formula	space group	system	method	calculated E_g [eV]
Hg2V	I4/mmm, tetragonal	-	HSEsol	0.0
BGa3P3Sb	P3m1, trigonal	-	PBEsol	0.0
SSeSi2Te2	C2, monoclinic	-	r²SCAN+rVV10	1.7
GeMn8	I4/mmm, tetragonal	biaxially strained by +1.6% in the (001) plane	HSE06	0.0
Cu2HgS2Te2Zr	C2, monoclinic	uniaxially strained by -0.75% along [001]	HSE06	1.0
BaNi3Ge2	C2/m	-	HSE06	0.0
Mo3Se6Te2Ti	Imm2, orthorhombic	at a pressure of 4 GPa	r²SCAN+rVV10	0.0
Ag4PdSn	-	(100)-cut slab, thickness t ≈ 9 Å (ordered-cell indices), Ni substitution at the outermost Ag sites	r²SCAN	0.0
NiPtRu2	Cmmm, orthorhombic	-	LAK	0.0
Cs2VSe2S	C2/m	-	r²SCAN+rVV10	0.9
B3Ca4O10Y	Cm, monoclinic	-	DD-RSH-CAM with spin-orbit coupling	8.3
CdCsCuF6	Imma, orthorhombic	-	HSE06	3.1